With r2SCAN+U, we obtain for KTlMnF6 [P-31c] an absolute local spin moment on Mn including SOC of 4.27 μB and a net spin moment μ$_{S}$ from a spin-orbit calculation of 5.00 μB per formula unit.
Calculations on FeMoHf [#74] with r2SCAN yield an absolute local spin moment on Fe including SOC of 2.40 μB.
Calculations on Li2CoW2O8 [P-1] with r2SCAN+U yield an absolute local spin moment on Co including SOC of 2.61 μB.
With r2SCAN+U, we obtain for NpSr$_{2}$O$_{5}$ [#15] an absolute local spin moment on Np including SOC of 0.90 μB.
Calculations on Li$_{3}$CmBi$_{2}$ [#164] with r2SCAN yield an absolute local spin moment on curium including SOC of 6.78 μB and a net spin moment μ$_{S}$ from a spin-orbit calculation of 6.87 μB per formula unit.
Calculations on Pt$_{4}$MnSr$_{2}$Sb$_{3}$ [#115] with r2SCAN yield an absolute local spin moment on Mn including SOC of 4.14 μB.
Calculations on AgPuTe2 [P-421m] with r2SCAN+rVV10 yield an absolute local spin moment on Pu including SOC of 4.75 μB and a net spin moment μ$_{S}$ from a spin-orbit calculation of 4.86 μB per formula unit.
With r2SCAN+U, we obtain for Ba2CuOsO6 [I4/mmm] an absolute local spin moment on Cu including SOC of 0.69 μB, an absolute local spin moment on Os including SOC of 0.79 μB and a net spin moment μ$_{S}$ from a spin-orbit calculation of 2.72 μB per formula unit.
With r2SCAN, we obtain for Li3CrPu3S8 [R-3m] an absolute local spin moment on Cr including SOC of 2.78 μB.
Calculations on CeYH2I4 [P-6m2] with r2SCAN+rVV10 yield an absolute local spin moment on Ce including SOC of 0.92 μB and a net spin moment μ$_{S}$ from a spin-orbit calculation of 0.99 μB per formula unit.
With r2SCAN, we obtain for Cu$_{2}$AgTeO$_{6}$ [#15] an absolute local spin moment on Ag including SOC of 0.30 μB and an absolute local spin moment on Cu including SOC of 0.65 μB.
Calculations on PuBaBr$_{4}$ [#15] with r2SCAN+rVV10 yield an absolute local spin moment on Pu including SOC of 5.31 μB and a net spin moment μ$_{S}$ from a spin-orbit calculation of 5.87 μB per formula unit.
With r2SCAN, we obtain for CmZr$_{2}$F$_{12}$ [#12] an absolute local spin moment on curium including SOC of 5.52 μB and a net spin moment μ$_{S}$ from a spin-orbit calculation of 5.79 μB per formula unit.
With r2SCAN, we obtain for BiGdRa$_{2}$O$_{6}$ [#148] an absolute local spin moment on Gd including SOC of 6.80 μB.
Calculations on Tl$_{2}$Cu(SeO$_{4}$)$_{2}$·6H$_{2}$O [#14] with r2SCAN yield an absolute local spin moment on Cu including SOC of 0.75 μB and a net spin moment μ$_{S}$ from a spin-orbit calculation of 1.00 μB per formula unit.
With r2SCAN, we obtain for WFeNi2 [I-4m2] an absolute local spin moment on W including SOC of 0.47 μB, an absolute local spin moment on Fe including SOC of 1.98 μB and a net spin moment μ$_{S}$ from a spin-orbit calculation of 1.16 μB per formula unit.
Calculations on NpGaAcO$_{6}$ [#149] with r2SCAN yield an absolute local spin moment on Np including SOC of 0.95 μB and a net spin moment μ$_{S}$ from a spin-orbit calculation of 0.95 μB per formula unit.
With r2SCAN, we obtain for Co$_{4}$Hf$_{3}$Ge$_{2}$Si$_{2}$ [#71] an absolute local spin moment on Co including SOC of 0.61 μB and a net spin moment μ$_{S}$ from a spin-orbit calculation of 2.02 μB per formula unit.
Calculations on PaPoO [#129] with r2SCAN+rVV10 yield an absolute local spin moment on Pa including SOC of 0.66 μB and a net spin moment μ$_{S}$ from a spin-orbit calculation of 0.87 μB per formula unit.
Calculations on RuTl$_{3}$K$_{3}$O$_{8}$ [#12] with r2SCAN yield an absolute local spin moment on Ru including SOC of 1.22 μB.
Calculations on Fe$_{9}$W$_{2}$Sc [#166] with r2SCAN yield an absolute local spin moment on Sc including SOC of 0.41 μB, an absolute local spin moment on W including SOC of 0.25 μB and a net spin moment μ$_{S}$ from a spin-orbit calculation of 20.13 μB per formula unit.
With r2SCAN, we obtain for PtFeLa$_{2}$N [#123] an absolute local spin moment on Fe including SOC of 2.22 μB.
With r2SCAN+U, we obtain for MnCuSbO$_{6}$ [#102] an absolute local spin moment on Cu including SOC of 1.03 μB and an absolute local spin moment on Mn including SOC of 2.59 μB.
Calculations on AlVHf [#63] with r2SCAN yield an absolute local spin moment on V including SOC of 1.49 μB.